Simulation summary

[DD-RSH-CAM] SbSe2 (C2/m): calculated band gap by DD-RSH-CAM = 0.86 eV